Formula  Space group  Method  Density of states within about 0.2 eV of the Fermi level [states/eV per atom]
NiAg8  I4/mmm  PBEsol  0.335